crystal, symmetry, method, remark, result
LuVN2, P63/mmc, SCAN+rVV10, -, unit-cell volume 84.04 Å³; number of formula units Z 2
hcp Tc, P63/mmc, r2SCAN meta-GGA, -, unit cell volume 28.40 Å³; number of atoms in the cell 2; volume per atom 14.20 Å³
In₂GaAs₃, Imm2, DFT (PBE), -, cell volume V (Z = 2) 330.9 Å³; volume per atom 27.57 Å³
Hf₅CN₄, I4/m, DFT (PBE), -, unit cell volume (20 atoms) 236.8 Å³
RbNa₂SmI₆, R3, r2SCAN+rVV10, -, volume of the conventional unit cell (hexagonal axes) 1258 Å³; number of atoms in the cell 30
LaRh₂Sb₂, P4/nmm, r2SCAN meta-GGA, -, volume of the conventional unit cell 217.9 Å³; number of formula units Z 2; volume per atom 21.79 Å³
Ti₂PtNiGe₂, P-4m2, SevenNet-l3i5+D3(BJ) (machine-learned potential), -, conventional cell volume (Z = 1) 95.38 Å³; volume per atom 15.90 Å³
AgGeNO, Pmmn, HSE06 hybrid DFT, doubtful: it relaxed to a cell whose proportions differ from the given one's by over 8%, unit cell volume (Z = 2) 92.20 Å³